Simulation summary

1. C6H15Cl3CuN2O [#33], under an applied pressure of 1 GPa: r²SCAN+D3(BJ) magnetic moment 0.0 μB per atom
2. Ca4PdSn [#15]: DFT-r2SCAN magnetic moment 0.0 μB per atom
3. Fe4Ta2O9 [C2]: r²SCAN+U+rVV10 magnetic moment 0.0 μB per atom
4. FrGdS4 [#125]: r²SCAN+rVV10 magnetic moment 0.0 μB per atom